First-principles data

r2SCAN gives Al$_4$YGd$_3$O$_{12}$ in Pm a unit cell volume (20 atoms) of 206.4 Å³.
PBEsol gives YAgAs in P63/mmc a conventional cell volume (Z = 2) of 122.2 Å³.
r2SCAN predicts that kyawthuite (BiSbO4) in C2/c has a cell volume V of 315.4 Å³ and a number of formula units Z of 4.
PBE predicts that SnZnO$_3$ in Pnma has a cell volume V of 229.3 Å³, a number of atoms in the cell of 20 and a volume per atom of 11.46 Å³.